According to HSE06, Sn2PbSi (space group P-6m2) has a volume of the conventional unit cell (8 atoms) of 258.0 Å³ and a volume per atom of 32.25 Å³.

According to PBE+D3, trigonal Ta2NiBa3O9 (space group P-3m1) has a cell volume V (Z = 1) of 203.4 Å³.

At the r²SCAN level, TaVRu (space group P4/nmm) shows a unit cell volume of 89.58 Å³ and a number of atoms in the cell of 6.

According to PBE, hexagonal AlGaSc6 (space group P-6m2) has a unit cell volume of 172.2 Å³ and a number of formula units Z of 1.

At the r²SCAN level, orthorhombic OsO2Cl (space group Cmcm) shows a unit cell volume of 276.5 Å³ and a number of atoms in the cell of 16.

According to r²SCAN+U+rVV10, monoclinic MnAgCl3 (space group C2/m) has a unit cell volume of 447.8 Å³ and a number of atoms in the cell of 20.

At the MACE-MPA-0 (machine-learned potential) level, CoPt3 (space group R-3m) shows a unit cell volume (hexagonal axes) of 177.2 Å³, a number of formula units Z of 3 and a volume per atom of 14.77 Å³.

At the HSE06 level, orthorhombic ordered RbKSe0.5S0.5 (space group Pmn21) shows a unit cell volume of 416.6 Å³ and a number of atoms in the cell of 12.

At the HSE06 level, tetragonal MgSr4O5 (space group I4/mmm) shows a cell volume V (20 atoms) of 319.1 Å³.

According to r²SCAN+rVV10, Cs2KBiBr6 (space group C2/m) has a cell volume of 797.4 Å³, a number of formula units Z of 2 and a volume per atom of 39.87 Å³.

According to PBE, TiCu (space group R-3m) has a unit cell volume (hexagonal axes) of 87.38 Å³, a number of atoms in the cell of 6 and a volume per atom of 14.56 Å³.

According to r²SCAN+rVV10, rhombohedral GaAcO (space group R-3m) has a cell volume (hexagonal axes, 18 atoms) of 390.8 Å³.